DFT results

According to DFT-HSE06, the (100) surface of SrBa₂As₄ (Fdd2, no. 43) (outermost layer As, subsurface As and Ba₂Sr, from the bulk band edges) has a surface electron affinity χ of 2.4 eV.
At the DFT-r2SCAN level, TcSrO₃ (C2/c, no. 15) shows a net spin moment of 0.0 μ_B/atom.